Computed values

* Pnma SrY2O4(001) on F-43m ZnTe(110): r2SCAN+rVV10 with HSE06 band edges hole barrier from the film into the substrate -2.11 eV, electron barrier from the substrate into the film 1.16 eV
* titanium dioxide (100) (P42/mnm) deposited on Cs2HgO2(001): r2SCAN+rVV10 with HSE06 band edges hole barrier from the film into the substrate -2.28 eV, electron barrier from the substrate into the film -2.31 eV
* terbium nitride (100) deposited on germanium(111), lattice match 3: r2SCAN+rVV10 with HSE06 band edges (remark: 4f levels left out) hole barrier from the film into the substrate -0.877 eV, electron barrier from the substrate into the film -0.819 eV
* dicalcium silicate (010) deposited on ferroelectric orthorhombic hafnium oxide (210): r2SCAN+rVV10 with HSE06 band edges hole barrier from the film into the substrate 0.19 eV, electron barrier from the substrate into the film 0.08 eV